Simulation summary

compound	space group	functional	result
CoTiW2S6	P312	r2SCAN+rVV10	volume of the conventional unit cell 1040 Å³; number of atoms in the cell 60
monoclinic ordered MgGeSe₁.₅Te₁.₅	Cm	DFT-r2SCAN	unit cell volume (20 atoms) 553.3 Å³